Formula, Space group, Method, Result
rhombohedral Sc2TeSe, "R3m, no. 160", r2SCAN, "cell volume V (hexagonal axes, 12 atoms) 272.5 Å³"
monoclinic Li2Ni3RhO8, "C2/m, no. 12", r2SCAN+U, unit-cell volume 273.3 Å³; number of formula units Z 2
cubic Au2S, "Pn-3m, no. 224", r2SCAN, conventional cell volume 146.8 Å³; number of atoms in the cell 6; volume per atom 24.46 Å³
monoclinic NbP2, "C2/m, no. 12", r2SCAN+SOC, unit cell volume 193.1 Å³; number of formula units Z 4
monoclinic Sr2PuCl8, "C2/m, no. 12", r2SCAN+rVV10, cell volume 636.7 Å³; number of formula units Z 2; volume per atom 28.94 Å³
sudovikovite (PtSe2), -, LDA, cell volume V 57.48 Å³; number of formula units Z 1; volume per atom 19.16 Å³
K2Pd3Te4, Fmmm, r2SCAN, cell volume V (36 atoms) 1100 Å³
monoclinic LaInF6, "P2_1/m, no. 11", r2SCAN, unit cell volume (16 atoms) 235.7 Å³; volume per atom 14.73 Å³
hexagonal VN, "P-62m, no. 189", SevenNet-0 (machine-learned potential), cell volume V (6 atoms) 55.95 Å³
hexagonal SrAlSi, "P-6m2, no. 187", r2SCAN, unit cell volume 74.61 Å³; number of formula units Z 1
rhombohedral CuBe4AlO6, "R-3m, no. 166", r2SCAN+U, "volume of the conventional unit cell (hexagonal axes, Z = 3) 281.2 Å³; volume per atom 7.810 Å³"
C16 Zr2Ni, I4/mcm, PBEsol, volume of the conventional unit cell 212.2 Å³; number of atoms in the cell 12; volume per atom 17.68 Å³